{"formula": "ordered Hf0.5Ti0.5Sn2", "sg": "I422, #97", "xc": "optPBE-vdW", "remark": "doubtful: the cell and its end members may not have kept one structure", "mixing energy relative to HfSn2 and TiSn2 in the I4/mcm structure [meV atom⁻¹]": 7.094}